Computed values

We ran vdW-DF3-opt2 on trigonal Zr4PSBr4 in P-3m1, trigonal and found that its mass density is 5.40 g/cc and its DOS at EF is 0.282 per eV per atom. Experiment gives FeF3 (hexagonal) a density of 3.52 g/cm³. We ran r²SCAN+U on orthorhombic FeF3 (iron(III) fluoride) in Pmmm, orthorhombic and found that its mass density is 3.16 g/cc and its energy above the convex hull of competing phases is 14 meV/atom.